Q: What does r2SCAN+rVV10 give for a film of rhombohedral LiNbO$_3$(11-20) on TiO$_2$(100) [P4$_2$/mnm]?
A: The ideal work of separation (W$_{sep}$) is 2.30 J m-2, the minimum interfacial distance is 1.82 Å and the interface dipole potential is -0.343 eV.

Q: What does DFT (r2SCAN) give for CrSi$_4$Ti [P2, No. 3]?
A: The elastic constant C$_{46}$ is -0.8 GPa.

Q: What does r2SCANh give for As$_2$BaGa$_2$ [P2/m, No. 10]?
A: The ΔE$_f$ is -0.81 eV/atom.

Q: What does PET-MAD-S 1.6 (machine-learned potential) give for BaAg2GaSn [P4/nmm]?
A: The K$_0$ is 53 GPa.

Task: estimate the DFT (r2SCAN) result for LaRhSn [C2/m].
Answer: real dielectric function ε$_1$(633 nm) 3.0 and imaginary permittivity ε″ at 633 nm 17

Q: What does HSE12s give for NpS [Fm-3m]?
A: The theoretical electronic band gap is 0.00 eV.

Task: estimate the r2SCAN+rVV10 shifted to the HSE06 gap result for I$_2$RbTl [P4/mmm, No. 123].
Answer: direct absorption onset at α = 1 μm⁻¹ 3.08 eV, theoretical onset energy in excess of the band gap E$_g$ 0.47 eV, direct absorption onset at α = 10 μm⁻¹ 3.86 eV, linear absorption coefficient (direct transitions, 589 nm) 0.00 per μm and ideal PCE at 0.5 μm absorber thickness (direct transitions only) 3.0 %

Task: estimate the DFT (r2SCAN) result for AlCs$_2$F$_5$ [P4/mmm, No. 123].
Answer: minimum optical phonon frequency ω$_{min}$ at the Γ point (imaginary modes negative) 57.56 1/cm

Q: What does r2SCAN+rVV10 and r2SCAN give for O$_6$SSb$_2$ [P2$_1$2$_1$2, No. 18]?
A: The frequency of the most intense Raman mode is 412 1/cm, the percentage share of the strongest Raman line in the spectrum's area is 29, the scattering efficiency of the strongest Raman line is 270 ×10⁻⁹ per cm per sr, the total Raman scattering efficiency is 950 ×10⁻⁹ per cm per sr and the mean optical dielectric constant is 3.61.

Task: estimate the r2SCAN+rVV10 result for ClInS$_4$Sb$_2$ [C2/m, No. 12] (temperature: 300 K).
Answer: intragranular κ$_{lat}$ along the a axis (grain size 100 nm) 0.84 W/(m K), lattice thermal conductivity along the b axis within a single 100 nm grain 2.1 W/(m K) and phonon thermal conductivity in the c direction inside one 100 nm grain 0.48 W/(m K)

Task: estimate the DFT (r2SCAN) result for ScZrNi2Sn2 [R3m].
Answer: ρλ figure of merit along the worst transport axis 33.5 ×10⁻¹⁶ Ω m²

Task: estimate the r2SCAN+rVV10 with HSE06 band edges result for P21/m V2O5(001) on Fm-3m ZrO2(111).
Answer: VBO (V$_2$O$_5$ relative to ZrO$_2$) -1.76 eV and CBO (V$_2$O$_5$ relative to ZrO$_2$) -3.93 eV

Task: estimate the DFT (r2SCAN) result for PtSiTi [P-62m, No. 189].
Answer: DOS at the Fermi level (SOC included) 0.37 per eV per atom and cohesive energy E$_c$ including the spin-orbit interaction 5.83 eV/atom

Task: estimate the r2SCAN+rVV10 result for a (010)-oriented surface of wurtzite-stannite CdCu$_2$GeS$_4$ [Pmn2$_1$, No. 31].
Answer: surface IP 5.28 eV

Q: What does PET-OMat-S (machine-learned potential) give for rock-salt MgSe (uniaxial strain ∥ [111]: -3%)?
A: The E$_{strain}$ is 6.146 meV atom⁻¹ and the applied uniaxial stress (σ > 0 for tension) is -3.071 GPa.

Task: estimate the DFT (r2SCAN) result for a (110)-oriented surface of chlorargyrite (AgCl) (terminated by AgCl over AgCl, from the bulk band edges).
Answer: E$_{vac}$ − E$_{CBM}$ 5.00 eV
When AgCl (Fm-3m) is measured, the surface electron affinity is 3 eV.

Q: What does r2SCAN with HSE06 band edges give for V$_{\mathrm{Ta}}$ in AlO$_4$Ta [I4$_1$md, No. 109] (defect formation energy minimized over growth conditions) (remark: further charges may be stable)?
A: The ΔH$_f$ (E$_F$ = E$_{VBM}$ + E$_g$/2) is 6.10 eV.

Task: estimate the r2SCAN with HSE06 band edges result for a MnPd$_3$ contact on 6H-SiC(0001) (remark: this method failed its lab check).
Answer: n-type Schottky barrier height 1.26 eV and p-type Schottky barrier height 1.65 eV

Q: What does an estimate of Ce³⁺'s light (r2SCAN+U ΔSCF and a learned potential's force constants, scaled to measurement) give for BaGa$_3$LaO$_7$ [Cmm2, No. 35]?
A: The predicted energy of the 5d–4f luminescence of Ce³⁺ is 3.32 eV.

Task: estimate the DFT (r2SCAN) result for AuBi$_3$Pd$_{12}$ [P4/mmm, No. 123].
Answer: K$_0$ 147 GPa

Q: What does r2SCAN+U+rVV10 give for CsTlMoBr6 [P-31c]?
A: The cell volume per atom is 39.9 A^3/atom.

Q: What does DFT (r2SCAN) give for K3NiO2 [P41212]?
A: The E$_{VBM}$ − E$_{VBM}$(opposite spin) is 0.50 eV and the opposite-spin conduction band edge above the CBM is 0.54 eV.

Task: estimate the r2SCAN+rVV10 with HSE06 band edges result for H$_{\mathrm{i}}$ in CsSe$_3$TbZn [Cmcm, No. 63].
Answer: ZPL position for electron capture by a center of charge 0 1.74 eV, Franck–Condon shift for electron capture at charge 0 1.48 eV, mean phonon energy ħω for electron capture at q = 0 47 meV and classical electron capture barrier for charge state 0 0.01 eV

Task: estimate the HSE06 + spin-orbit coupling result for holes in GeO$_3$Sn [R-3, No. 148].
Answer: S (900 K, doping 1e+18 cm⁻³) 552 μV/K, S (900 K, doping 1e+19 cm⁻³) 356 μV/K and S (900 K, doping 1e+20 cm⁻³) 173 μV/K